{"formula": "Co6NbSi4", "sg": "P-6m2", "xc": "r²SCAN", "density of states N(E) averaged over approximately EF ± 0.4 eV [states/eV per atom]": 0.746}
{"formula": "TiZrSe3Te", "sg": "P3m1", "case": "Nb(Ti), 1 out of 4", "xc": "HSE06+D3(BJ)", "density of states N(E) averaged over approximately EF ± 0.4 eV [states/eV per atom]": 0.238}
{"formula": "SnPd2Ca", "sg": "P6_3/mmc", "case": "V(Pd)^{×}, 32-atom supercell", "xc": "SOGGA", "density of states N(E) averaged over approximately EF ± 0.4 eV [states/eV per atom]": 0.513}
{"formula": "In2CuAu3Sn3", "sg": "P3m1", "xc": "HSE", "density of states N(E) averaged over approximately EF ± 0.4 eV [states/eV per atom]": 0.299}